the hafnium molybdenum nitride Hf2MoN3 (Immm) was studied in PET-OMAD-S (machine-learned potential), where its lowest optical phonon at the zone centre (negative if imaginary) equals -84.61 cm⁻¹.